Calculated properties

Ga3CuPd4Sr2 [#115] | DFT (r2SCAN) | energy above hull: 46 meV/atom | cohesive energy: 3.90 eV/atom | states at Fermi level: 0.48 per eV per atom | unenhanced Sommerfeld coefficient: 11.4 mJ/(mol K²) | density: 7.42 g/cm³
RuNi3Y2As4 [#115] | DFT (r2SCAN) | energy above hull: 82 meV/atom | cohesive energy: 4.81 eV/atom | states at Fermi level: 0.24 per eV per atom | unenhanced Sommerfeld coefficient: 5.6 mJ/(mol K²) | density: 7.71 g/cm³
filled skutterudite Os4NdAs12 | DFT (r2SCAN) (remark: 4f levels left out) | energy above hull: 4 meV/atom | states at Fermi level: 0.51 per eV per atom | unenhanced Sommerfeld coefficient: 20.6 mJ/(mol K²) | density: 9.53 g/cm³ | formation energy with spin-orbit coupling: -0.405 eV/atom [experimental value: Sommerfeld coefficient 258 mJ/(mol K²) (filled skutterudite, single crystal, from fit with Debye and Einstein terms, specific heat)]
MgCu5Ga2 [P4/mmm] | DFT (r2SCAN) | energy above hull: 59 meV/atom | cohesive energy: 3.46 eV/atom | states at Fermi level: 0.24 per eV per atom | unenhanced Sommerfeld coefficient: 4.48 mJ/(mol K²) | density: 7.70 g/cm³
AuBaSi [#198] | DFT (r2SCAN) | energy above hull: 13 meV/atom | cohesive energy: 4.07 eV/atom | states at Fermi level: 0.34 per eV per atom | unenhanced Sommerfeld coefficient: 2.40 mJ/(mol K²) | density: 7.57 g/cm³ | formation energy with spin-orbit coupling: -0.719 eV/atom
GaSc2Y [#123] | DFT (r2SCAN) | energy above hull: 137 meV/atom | cohesive energy: 4.05 eV/atom | states at Fermi level: 1.04 per eV per atom | unenhanced Sommerfeld coefficient: 9.76 mJ/(mol K²) | density: 4.33 g/cm³
Y3Fe7Ni2 [R-3m] | DFT (r2SCAN) | energy above hull: 78 meV/atom | cohesive energy: 4.58 eV/atom | states at Fermi level: 0.51 per eV per atom | unenhanced Sommerfeld coefficient: 14.4 mJ/(mol K²) | density: 6.94 g/cm³
ScYSe2 [#166] | DFT (r2SCAN) | energy above hull: 26 meV/atom | cohesive energy: 5.20 eV/atom | states at Fermi level: 0.55 per eV per atom | unenhanced Sommerfeld coefficient: 5.20 mJ/(mol K²) | density: 5.48 g/cm³
CaLaSb [I4/mmm] | r2SCAN+rVV10 | energy above hull: 0.0 meV/atom | cohesive energy: 4.16 eV/atom | states at Fermi level: 0.46 per eV per atom | unenhanced Sommerfeld coefficient: 3.24 mJ/(mol K²) | density: 5.24 g/cm³ | formation energy with spin-orbit coupling: -1.074 eV/atom
Ni10SrP6 [#64] | DFT (r2SCAN) | energy above hull: 4 meV/atom | cohesive energy: 4.71 eV/atom | states at Fermi level: 0.51 per eV per atom | unenhanced Sommerfeld coefficient: 20.4 mJ/(mol K²) | density: 6.47 g/cm³
RhPtAg [P4/nmm] | DFT (r2SCAN) | energy above hull: 33 meV/atom | cohesive energy: 4.69 eV/atom | states at Fermi level: 0.78 per eV per atom | unenhanced Sommerfeld coefficient: 5.52 mJ/(mol K²) | density: 14.67 g/cm³ | formation energy with spin-orbit coupling: -0.017 eV/atom
InAgMg2 [#25] | DFT (r2SCAN) | energy above hull: 27 meV/atom | cohesive energy: 2.32 eV/atom | states at Fermi level: 0.27 per eV per atom | unenhanced Sommerfeld coefficient: 2.56 mJ/(mol K²) | density: 5.58 g/cm³
Au2RhMg3Y3 [#189] | DFT (r2SCAN) | energy above hull: 21 meV/atom | cohesive energy: 4.00 eV/atom | states at Fermi level: 0.95 per eV per atom | unenhanced Sommerfeld coefficient: 20.16 mJ/(mol K²) | density: 6.99 g/cm³ | formation energy with spin-orbit coupling: -0.717 eV/atom
CrAg3Cl7 [#8] | r2SCAN+U+rVV10 | energy above hull: 79 meV/atom | states at Fermi level: 0.42 per eV per atom | unenhanced Sommerfeld coefficient: 11.0 mJ/(mol K²) | density: 3.94 g/cm³
Fe9Ca2O13 [#12] | r2SCAN+U | energy above hull: 27 meV/atom | states at Fermi level: 0.14 per eV per atom | unenhanced Sommerfeld coefficient: 7.7 mJ/(mol K²) | density: 5.13 g/cm³
Bi2Sn [#12] | r2SCAN+rVV10 | energy above hull: 74 meV/atom | cohesive energy: 2.78 eV/atom | states at Fermi level: 0.50 per eV per atom | unenhanced Sommerfeld coefficient: 3.54 mJ/(mol K²) | density: 9.33 g/cm³ | formation energy with spin-orbit coupling: 0.068 eV/atom
CuTa2Si [#38] | DFT (r2SCAN) | energy above hull: 91 meV/atom | cohesive energy: 6.49 eV/atom | states at Fermi level: 0.39 per eV per atom | unenhanced Sommerfeld coefficient: 3.68 mJ/(mol K²) | density: 12.57 g/cm³ | formation energy with spin-orbit coupling: -0.372 eV/atom
PtSc3Si3 [#62] | DFT (r2SCAN) | energy above hull: 0.0 meV/atom | cohesive energy: 5.59 eV/atom | states at Fermi level: 0.54 per eV per atom | unenhanced Sommerfeld coefficient: 8.96 mJ/(mol K²) | density: 5.71 g/cm³ | formation energy with spin-orbit coupling: -1.053 eV/atom
Y5Co4 [C2/m] | DFT (r2SCAN) | energy above hull: 66 meV/atom | cohesive energy: 4.43 eV/atom | states at Fermi level: 0.55 per eV per atom | unenhanced Sommerfeld coefficient: 11.61 mJ/(mol K²) | density: 5.73 g/cm³
PdAg6Au5 [C2/m] | DFT (r2SCAN) | energy above hull: 17 meV/atom | cohesive energy: 3.28 eV/atom | states at Fermi level: 0.26 per eV per atom | unenhanced Sommerfeld coefficient: 7.4 mJ/(mol K²) | density: 14.05 g/cm³ | formation energy with spin-orbit coupling: -0.079 eV/atom
PdNi2Si2 [#12] | DFT (r2SCAN) | energy above hull: 97 meV/atom | cohesive energy: 5.03 eV/atom | states at Fermi level: 0.28 per eV per atom | unenhanced Sommerfeld coefficient: 3.35 mJ/(mol K²) | density: 7.63 g/cm³
Pt2PdSr8 [#12] | DFT (r2SCAN) | energy above hull: 29 meV/atom | cohesive energy: 3.22 eV/atom | states at Fermi level: 0.51 per eV per atom | unenhanced Sommerfeld coefficient: 13.1 mJ/(mol K²) | density: 4.52 g/cm³ | formation energy with spin-orbit coupling: -0.487 eV/atom
SnRuY [#129] | DFT (r2SCAN) | energy above hull: 0.0 meV/atom | cohesive energy: 5.18 eV/atom | states at Fermi level: 0.65 per eV per atom | unenhanced Sommerfeld coefficient: 4.56 mJ/(mol K²) | density: 7.50 g/cm³ | formation energy with spin-orbit coupling: -0.623 eV/atom
PuCa4H10 [#166] | DFT (r2SCAN) | energy above hull: 23 meV/atom | cohesive energy: 2.97 eV/atom | states at Fermi level: 0.04 per eV per atom | unenhanced Sommerfeld coefficient: 1.3 mJ/(mol K²) | density: 3.51 g/cm³ | formation energy with spin-orbit coupling: -0.639 eV/atom